CoMnSi (Pnma) by PBEsol -> cell volume V (Z = 4) 137.1 Å³
InIr<sub>3</sub> (Pm-3m) by HSE06 -> cell volume V 61.12 Å³, number of formula units Z 1
HfZrCSe (P-6m2) by PET-OMAD-S (machine-learned potential) -> unit cell volume (8 atoms) 125.7 Å³, volume per atom 15.72 Å³
MgFeO<sub>3</sub>H (P-3m1) by r2SCAN+rVV10 -> volume of the unit cell 117.0 Å³, number of formula units Z 2
AlIr<sub>2</sub>Mo (P4/mmm) by SCAN+rVV10 -> unit-cell volume 54.68 Å³, number of formula units Z 1, volume per atom 13.67 Å³
OsMo<sub>2</sub>Te<sub>4</sub> (P-1) by PBEsol -> cell volume V (Z = 2) 345.3 Å³
Sc<sub>3</sub>BC<sub>3</sub> (P4/mmm) by BLYP -> unit-cell volume 89.57 Å³, number of formula units Z 1, volume per atom 12.80 Å³
barium difluoride (BaF<sub>2</sub>) (P6<sub>3</sub>/mmc) by PBE0 -> cell volume V (6 atoms) 102.9 Å³